Computed values

- Ca4Bi2S [I4_1/acd]: r2SCAN+rVV10 unsigned quadrupole coupling constant (QCC) of S 6.89 MHz, highest NQR transition frequency for S 3.44 MHz
- Sc2HfIr9 [P4/mmm]: DFT (r2SCAN) EFG asymmetry parameter η at the Hf site 0.00
- Li2BaP2O7 [C2/c]: r2SCAN with spin–orbit coupling valence-band spin splitting Δ_v 0.00 meV, k-linear spin-splitting coefficient of the valence band 0.00 eV Å, spin-splitting energy ΔE (CB) 0.00 meV, spin-splitting parameter α of the conduction band 0.00 eV Å
- KCuBr2F [P2_1/m]: r2SCAN+U+rVV10 distance to the convex hull 47 meV per atom, D_calc 4.10 g/cm^3